Calculated properties

Q: What does r2SCAN give for InGdRb2O4 in P-3m1?
A: The Vzz(Rb) is -13.2 ×10²¹ V/m², the quadrupole asymmetry parameter for rubidium is 0.00, the magnitude of e²qQ/h at the Rb site is 42.5 MHz, the highest Rb NQR frequency is 21.2 MHz, the Vzz(Gd) is 13.9 ×10²¹ V/m² and the quadrupole asymmetry parameter for gadolinium is 0.01.

Q: What does r2SCAN+rVV10 give for PdIn2I8 in C2/m?
A: The computed direct band gap is 1.35 eV.

Task: estimate the r2SCAN with HSE06 band edges result for Hg on the Cu site (Hg_Cu) in GaHg2CuS4 in I-4 (at the chemical potential limit most favorable to the defect).
Answer: ΔHf (EF = E_VBM + Eg/2) -0.04 eV

Q: What does r2SCAN with HSE06 band edges give for N-site C (C_N) in La5O2NS4 in C2/m (remark: further charges may be stable)?
A: The zero-phonon line for hole capture in charge state -1 is 1.46 eV, the relaxation energy for hole capture in charge state -1 is 0.53 eV, the average vibrational quantum for hole capture by a center of charge -1 is 35 meV, the lower bound on the Huang–Rhys factor S for hole capture in charge state -1 is 15.2, the classical hole capture barrier from the configuration coordinate diagram (initial charge -1) is 0.41 eV and the Eem (radiative h⁺ capture, initial charge -1) is 0.93 eV.

Task: estimate the r2SCAN result for Ti3CTe3 in P21/m.
Answer: ε2 at 3 eV excluding the intraband (Drude) term 11 and ε2 at 5 eV excluding the intraband (Drude) term 8.3

Q: What does r2SCAN give for lead metavanadate in Pnma?
A: The hole effective mass along the c axis is 1.1 m0, the hole effective mass along the a axis is 2.2 m0 and the hole effective mass along the b axis is 12 m0.

Q: What does r2SCAN give for AuPd3Ba3 in C2/m?
A: The Ba 5d PDOS at EF (states/eV/Ba atom) is 0.29, the Pd 4d PDOS at EF (states/eV/Pd atom) is 0.11 and the Au 5d PDOS at EF (states/eV/Au atom) is 0.064.

Q: What does HSE06+D3(BJ) give for tantalum(IV) sulfide in Pa-3?
A: The density of states within about 0.4 eV of the Fermi energy is 0.610 states/eV per atom.

Task: estimate the r2SCAN result for MgSrBa2 in P4/mmm.
Answer: enthalpy of formation 0.0 eV atom⁻¹

Q: What does HSE06 give for F on O's site in ZnSe2O5 in Pbcn (site 4c at 0 0.43 0.25)?
A: The E(+1/0) - E_VBM is 2.52 eV, the E_CBM - E(+1/0) is 1.89 eV, the E(0/−1) - E_VBM is 2.64 eV and the E_CBM - E(0/−1) is 1.77 eV.

Q: What does r2SCAN give for the (100) face of Ti2Ni-type PdMg2?
A: The specific surface energy is 1.1 J/m2.

Q: What does r2SCAN+rVV10 give for DyGdH2Br4 in P-6m2?
A: The energy separation to the next valence band of the same spin is 0.27 eV.

Task: estimate the r2SCAN result for AgPd14Ti in P4/mmm.
Answer: average Bader volume per Ti atom 9.5 Å^3, average Bader volume per Pd atom 15.5 Å^3 and average Bader volume per Ag atom 14.5 Å^3

Q: What does r2SCAN+rVV10 give for KEuHgSb in F-43m?
A: The VB effective density of states at 300 K is 2.6e+20 cm⁻³, the energy separation to the next valence band of the same spin is 0.14 eV and the energy offset to the valence-band maximum of the other spin channel is 0.59 eV.

Task: estimate the r2SCAN result for Cr8Mn3CuSe16 in R3m.
Answer: Cu 3d PDOS at EF (states/eV/Cu atom) 0.38, Mn 3d PDOS at EF (states/eV/Mn atom) 0.089, Cr 3d PDOS at EF (states/eV/Cr atom) 0.076 and Se 4p PDOS at EF (states/eV/Se atom) 0.21

Q: What does HSE06 give for CdGe2 in R-3m (on the lattice of MgGe2)?
A: The density of states within about 0.2 eV of the Fermi energy is 0.239 states/eV per atom and the Fermi velocity averaged over the Fermi surface is 12.13 10⁵ m/s.

Task: estimate the HSE06 result for MgSO3·5H2O in P1.
Answer: computed energy band gap 6.0 eV

Task: estimate the r2SCAN+rVV10 result for La4N2Se3 in C2/c.
Answer: energy above hull (E_hull) 0.0 meV/atom, cohesive energy 6.00 eV atom⁻¹ and ρ 6.01 g/cc

Task: estimate the r2SCAN+rVV10 result for a tetragonal MgF2(100)/orthorhombic La3TaO7(001) junction.
Answer: interfacial work of separation 0.80 J/m2, minimum atom–atom distance between film and substrate 2.01 Å and interface dipole 2.09 eV

Task: estimate the r2SCAN result for strontium niobium oxynitride in P4mm.
Answer: energy above hull (E_hull) 23 meV/atom, cohesive energy 6.27 eV atom⁻¹ and ρ 5.36 g/cc

Q: What does r2SCAN give for zinc silicate in I-42m?
A: The energy above hull (E_hull) is 30 meV/atom, the cohesive energy is 4.94 eV atom⁻¹ and the ρ is 4.31 g/cc.
As measured, Zn2SiO4 (willemite, R-3) has a density of 4 g/cm³ (specific gravity of mineral).

Task: estimate the LDA result for K2Na2SeTe in P4mm (remark: without LO-TO splitting).
Answer: highest phonon wavenumber at q = 0 (without LO–TO splitting) 209 cm^-1

Task: estimate the GLLB-SC result for HgZn2AsI3 in Pm ((010) biaxial strain, ε = +1.6%).
Answer: computed energy band gap 1.3 eV

Q: What does r2SCAN give for Nb2MgO4 in Pbcm?
A: The shortest Mg–O bond length is 2.07 Å and the shortest Nb–O bond length is 2.07 Å.

Q: What does r2SCAN give for CaTm2Te4 in P2/m (remark: 4f moments left out)?
A: The magnetization M is 0.0 μ_B/atom.

Task: estimate the r2SCAN+U+rVV10 result for Cr3Si4O12 in P2_1 (remark: the magnetic order is undecided).
Answer: maximum local moment m_max 3.15 μ_B, net magnetization 0.11 T and energy gain of the FM state over the most stable alternative spin configuration -7 meV per magnetic atom

Q: What does Stillinger-Weber (force field) give for Hg4CdSeTe4 in R3m ((11-20) biaxial strain, ε = +3%)?
A: The lowest q = 0 optical phonon frequency ν_opt (minus sign if imaginary) is 22.94 cm^-1.

Q: What does HSE06+SOC give for conduction electrons in Ga4HgAs4Se in R3m?
A: The peak relaxation-time-normalized power factor at 300 K is 0.94 ×10¹⁰ W/(m K² s) and the peak relaxation-time-normalized power factor at 900 K is 11 ×10¹⁰ W/(m K² s).

Q: What does BLYP give for zincblende cuprous bromide?
A: The shear modulus (isotropic average) is 12.5 GPa, the Young's modulus of a randomly oriented polycrystal is 33.4 GPa, the isotropic transverse contraction ratio is 0.340, the C11 is 43.9 GPa, the C12 is 30.0 GPa and the C13 is 30.0 GPa.
As measured, it has a C11 of 43.5 GPa and a C12 of 34.9 GPa.

Q: What does rMS-RPBEl give for a neutral O self-interstitial (O_i) in HfRaO3 in Pm-3m (35-atom supercell, elemental reference states) (remark: doubtful: it includes the strain energy of another functional's geometry)?
A: The E_form is 4.2 eV.

Task: estimate the r2SCAN result for MnP-type molybdenum monoarsenide.
Answer: average Bader volume per Mo atom 14.6 Å^3 and average Bader volume per As atom 17.9 Å^3

Q: What does r2SCAN give for La2GeSi2 in Cmcm?
A: The average Bader volume per La atom is 24.1 Å^3, the average Bader volume per Ge atom is 27.6 Å^3 and the average Bader volume per Si atom is 21.8 Å^3.